Simulation summary

ordered Hf0.75Ti0.25O2 in P-43m by DFT (LDA) → volume of the conventional unit cell (12 atoms) 123.8 Å³
CsCu2Cl3 in Cmcm by r²SCAN+rVV10 → volume of the conventional unit cell 592.8 Å³, number of formula units Z 4
RbCu6P2 in P4/mmm by r²SCAN+rVV10 → volume of the conventional unit cell 149.8 Å³, number of atoms in the cell 9
(NH4)2Fe(SO4)2·6H2O in P21/c by r²SCAN+U+rVV10 → volume of the conventional unit cell (Z = 2) 665.3 Å³
CoAgO4 in Amm2 by DFT (LDA) → volume of the conventional unit cell 116.2 Å³, number of atoms in the cell 12
cubic antiperovskite Ca3SnO by AM05+SOC → volume of the conventional unit cell 110.0 Å³, number of atoms in the cell 5
EuCoGa2 in Cmcm by DFT-r2SCAN → volume of the conventional unit cell 298.1 Å³, number of formula units Z 4
MgGa2HfO6 in R3 by DFT-r2SCAN → volume of the conventional unit cell (hexagonal axes, 30 atoms) 314.5 Å³
Zn2SeTe in P3m1 by PET-MAD-S 1.6 (machine-learned potential) → volume of the conventional unit cell 102.5 Å³, number of formula units Z 1
PbSe in Cmcm by rev-vdW-DF2 → volume of the conventional unit cell (8 atoms) 229.8 Å³, volume per atom 28.72 Å³
Li2ZnSnS3 in R3m by DFT-r2SCAN → volume of the conventional unit cell (hexagonal axes) 418.9 Å³, number of atoms in the cell 21
nickel(II) niobate in P-1 by PET-OMat-S (machine-learned potential) → volume of the conventional unit cell (Z = 3) 351.9 Å³
CaAg3Ga2 in Cmmm by optB88-vdW → volume of the conventional unit cell (12 atoms) 240.4 Å³
Co2ZrGe in Fm-3m by DFT-r2SCAN → volume of the conventional unit cell (Z = 4) 219.8 Å³, volume per atom 13.74 Å³
HfMn4Zn in F-43m by DFT-PBEsol → volume of the conventional unit cell (24 atoms) 300.7 Å³
LiAsTeO6 in P-31c by DFT-r2SCAN → volume of the conventional unit cell 200.7 Å³, number of atoms in the cell 18
SrPdIn4 in Cmcm by DFT-r2SCAN → volume of the conventional unit cell (24 atoms) 592.7 Å³
Li3PdGa2Al3 in P-62m by DFT-r2SCAN → volume of the conventional unit cell (9 atoms) 137.8 Å³, volume per atom 15.31 Å³
IrRh3In4 in Im-3m by DFT-PBEsol → volume of the conventional unit cell 260.8 Å³, number of formula units Z 2
CsCu3O2 in P-3m1 by vdW-DF3-opt2 → volume of the conventional unit cell (Z = 1) 121.4 Å³
InC in P63/mmc by PET-MAD-S 1.6 (machine-learned potential) → volume of the conventional unit cell (4 atoms) 64.01 Å³
YIn2Pb in P4/mmm by revTPSS → volume of the conventional unit cell (4 atoms) 100.6 Å³
Ti4FeC2N3 in R3m by AM05 → volume of the conventional unit cell (hexagonal axes, Z = 3) 273.8 Å³
Tl4InBrCl4 in R-3m by r²SCAN+rVV10 → volume of the conventional unit cell (hexagonal axes, 30 atoms) 838.5 Å³